Computed values

At the r2SCAN+U level, ZnCr2O4 [Fd-3m] (at 300 K) shows a 50% thermal conductivity accumulation frequency of 74 cm^-1 and a 90% thermal conductivity accumulation frequency of 233 cm^-1.
At the r2SCAN+rVV10 level, Ca3Sr3As4P2 [P-62m] (at 600 K) shows a 50% thermal conductivity accumulation frequency of 50 cm^-1 and a 90% thermal conductivity accumulation frequency of 99 cm^-1.
At the r2SCAN+rVV10 level, In2BaTe2Se2 [Cccm] (at 600 K) shows a 50% thermal conductivity accumulation frequency of 26 cm^-1 and a 90% thermal conductivity accumulation frequency of 82 cm^-1.
At the DFT (r2SCAN) level, Ga3In2La3O12 [Ia-3d] (at 600 K) shows a 50% thermal conductivity accumulation frequency of 44 cm^-1 and a 90% thermal conductivity accumulation frequency of 120 cm^-1.
According to r2SCAN+rVV10, CaSrAs2 [P-62m] (at 300 K) has a 50% thermal conductivity accumulation frequency of 47 cm^-1 and a 90% thermal conductivity accumulation frequency of 98 cm^-1.
According to DFT (r2SCAN), Tm2Sn2O7 [Fd-3m] (at 300 K) has a 50% thermal conductivity accumulation frequency of 48 cm^-1 and a 90% thermal conductivity accumulation frequency of 256 cm^-1.
According to DFT (r2SCAN), Sc3Al5O12 [Ia-3d] (at 600 K) has a 50% thermal conductivity accumulation frequency of 75 cm^-1 and a 90% thermal conductivity accumulation frequency of 347 cm^-1.
According to r2SCAN+rVV10, MgCa5Se6 [C2/m] (at 600 K) has a 50% thermal conductivity accumulation frequency of 58 cm^-1 and a 90% thermal conductivity accumulation frequency of 126 cm^-1.
At the r2SCAN+rVV10 level, CsErSiS4 [P212121] (at 600 K) shows a 50% thermal conductivity accumulation frequency of 40 cm^-1 and a 90% thermal conductivity accumulation frequency of 149 cm^-1.
At the DFT (r2SCAN) level, VCrMnSe4 [Cm] (at 300 K) shows a 50% thermal conductivity accumulation frequency of 55 cm^-1 and a 90% thermal conductivity accumulation frequency of 119 cm^-1.
At the r2SCAN+rVV10 level, Au2BaGeSe4 [I222] (at 300 K) shows a 50% thermal conductivity accumulation frequency of 24 cm^-1 and a 90% thermal conductivity accumulation frequency of 69 cm^-1.
At the r2SCAN+rVV10 level, SrGe2P2 [R-3m] (at 300 K) shows a 50% thermal conductivity accumulation frequency of 74 cm^-1 and a 90% thermal conductivity accumulation frequency of 122 cm^-1.